{"formula": "BaScSi", "sg": "No. 129", "case": "wavelength: 633, thickness: 10", "xc": "r2SCAN+rVV10", "least plasma energy over polarisations [eV]": 2.04, "ratio of the second-greatest to the greatest of the three principal plasma energies": 1, "reflectance at 633 nm [%]": 43, "plasmonic quality −ε1/ε2 at 633 nm": 0.00, "lightness L*": 72, "redness a*": -1}
{"formula": "CuAgZn", "sg": "No. 44", "xc": "r2SCAN meta-GGA", "formation energy [eV/atom]": -0.01}
{"formula": "ScIr2Zn", "sg": "No. 123", "xc": "r2SCAN meta-GGA", "states at the Fermi level per eV per atom of its element (Sc 3d)": 0.31, "states at the Fermi level per eV per atom of its element (Ir 5d)": 0.71, "states at the Fermi level per eV per atom of its element (Zn 3d)": 0.016}
{"formula": "ScIrZn", "sg": "No. 63", "xc": "r2SCAN meta-GGA", "theoretical band gap with spin-orbit coupling [eV]": 0.00}
{"formula": "Ba2(BO3)Br", "sg": "No. 164", "case": "nitrogen at the oxygen position", "xc": "r2SCAN with HSE06 band edges", "emission width at 300 K (hole capture at charge -1) [eV]": 0.69}
{"formula": "La2W3Si4", "sg": "No. 14", "xc": "r2SCAN meta-GGA", "resistivity times mean free path along worst axis [×10⁻¹⁶ Ω m²]": 58.9}
{"formula": "Y4Ag2In5", "sg": "No. 10", "xc": "r2SCAN meta-GGA", "electrons per atom (filled shells, In 5p)": 2.2, "band centre from the Fermi level (filled shells, In 5p) [eV]": -2.35}
{"formula": "ordered In0.5Al0.5P0.75As0.25", "sg": "No. 115", "case": "+3% uniaxial strain along [110], other dimensions held", "xc": "DFT (PBEsol)", "theoretical band gap [eV]": 0.95}
{"formula": "CsCl-type RuHf", "xc": "DFT (PBEsol)", "density of states within about 0.4 eV of the Fermi level [states/eV per atom]": 0.278, "shear modulus (Hill average) [GPa]": 106.2, "Young's modulus (Hill average) [GPa]": 273.8, "elastic constant C11 [GPa]": 408.9, "elastic constant C12 [GPa]": 119.5, "elastic constant C44 [GPa]": 86.25}
{"formula": "MgZn2Ga2O6", "sg": "No. 160", "xc": "HSE06 hybrid DFT", "theoretical smallest direct gap [eV]": 3.272}
{"formula": "β-PbO2", "xc": "r2SCAN meta-GGA", "shear modulus [GPa]": 49}
{"formula": "R32 Ni3Se2(10-11) on Pnma YF3(010)", "xc": "r2SCAN+rVV10", "shortest distance across [Å]": 2.28, "interface dipole [eV]": 0.46}
{"formula": "CaCd2S3", "sg": "No. 44", "xc": "r2SCAN+rVV10", "lattice thermal conductivity in its best direction at 300 K by the Boltzmann equation in r2SCAN [W/(m K)]": 5.78}
{"formula": "Mg3HfPd4", "sg": "No. 139", "xc": "r2SCAN meta-GGA", "electrons per atom (filled shells, Hf 5d)": 3.0, "band centre from the Fermi level (filled shells, Hf 5d) [eV]": -2.99, "electrons per atom (filled shells, Pd 4d)": 9.5, "band centre from the Fermi level (filled shells, Pd 4d) [eV]": -3.51}
{"formula": "Ag5BiSe4", "sg": "Immm", "case": "electrons", "xc": "r2SCAN + SOC", "remark": "The undoped crystal's own electrons and holes change the coefficient by 10 μV/K or more up to 10¹⁹ per cm³ at 300 K, up to 10²⁰ at 600 K and up to 10²⁰ at 900 K, and the second set's often at heavier doping and lower temperature too. Those values hang on the gap, and on giving electrons and holes the same relaxation time. r2SCAN usually makes a gap too narrow. HSE06 gives these bands a gap of 0.43 eV", "highest power factor over relaxation time (300 K) [×10¹⁰ W/(m K² s)]": 14, "highest power factor over relaxation time (600 K) [×10¹⁰ W/(m K² s)]": 36, "highest power factor over relaxation time (900 K) [×10¹⁰ W/(m K² s)]": 51}
{"formula": "Au2ZnGa2", "sg": "No. 164", "xc": "r2SCAN meta-GGA", "density [g/cm³]": 11.15, "mean distance to the nearest neighbour [Å]": 2.582, "lattice constant a [Å]": 4.414, "lattice constant c [Å]": 5.286, "mean distance from the Au site to its 11 nearest neighbours [Å]": 2.824}